First-principles data

Formula  Space group  Case  Functional  Remark  Result
Sc₂PtSi₂  P4/mbm  -  DFT-r2SCAN  -  shear modulus 89.9 GPa; Young's modulus 223 GPa; Poisson ratio 0.24; density 6.77 g/cm³; hydrostatic bulk modulus 140 GPa; universal anisotropy index 0.13
SrFePdAs2  I-4m2  -  DFT-HSE06  -  theoretical band gap 0.0 eV
CuAl2-type Ta2Ni  I4/mcm  +1% biaxial strain in the (100) plane  DFT-r2SCAN  without LO-TO splitting  highest zone-center phonon 332 cm-1
V₃NiRh₄  Pmma  -  DFT-r2SCAN  -  states at the Fermi level per eV per atom of its element (V 3d) 0.87; states at the Fermi level per eV per atom of its element (Ni 3d) 0.78; states at the Fermi level per eV per atom of its element (Rh 4d) 0.47
Pd9Au2Sb  P4/mmm  -  DFT-r2SCAN  -  electrons per atom (filled shells, Sb 5p) 3.0; band centre from the Fermi level (filled shells, Sb 5p) -4.96 eV
MgTi₂CoIr₂Ga₂  P4̄m2  -  DFT-r2SCAN  -  theoretical band gap 0.0 eV
Fe₃TiO₆  P1  -  r²SCAN+U  -  bulk modulus 201 GPa
Sr₆LiMgIn₄  C2/m  -  r²SCAN+D3(BJ)  -  volume 34 Å³/atom
SrCu₄F₁₂  Im3̄  -  DFT-r2SCAN  -  field gradient Vzz (Sr) -2.15 ×10²¹ V/m²; field gradient's asymmetry (Sr) 0.82; quadrupole coupling size (Sr) 15.9 MHz; highest NQR line (Sr) 2.50 MHz; field gradient Vzz (Cu) -14.3 ×10²¹ V/m²; field gradient's asymmetry (Cu) 0.02
SrW₂O₆  C2/m  (111̄) face  DFT-r2SCAN  -  surface energy 0.6 J/m2
MgMn₅P₃  Cmcm  -  DFT-r2SCAN  -  formation energy -0.4 eV/atom
InSb₂Se  P2₁/m  -  r²SCAN+rVV10  -  unscreened plasma energy of free electrons 3.19 eV; least unscreened plasma energy over polarisations 1.13 eV; lowest plasmon 15.25 eV; sunlight absorbed by an opaque piece 44 %; daylight through a 10 nm film 17 %; width of hyperbolic range 0.16 eV